DFT results

cubic perovskite sodium niobate was studied in DFT (PBE), where its cell volume V (Z = 1) equals 62.94 Å³.
Mg4 Se5 Zn1 in Cmc2_1, No. 36 was studied in r²SCAN+rVV10, where its cell volume V equals 1012 Å³, its number of formula units Z equals 4 and its volume per atom equals 25.30 Å³.
Be1 Cl1 F1 in Cmc2_1, No. 36 was studied in r2SCAN meta-GGA, where its cell volume V equals 206.6 Å³ and its number of formula units Z equals 4.
Within SevenNet-0+D3(BJ) (machine-learned potential), Ga3AlO6 in Cm is found to have a cell volume V of 209.3 Å³ and a number of formula units Z of 2.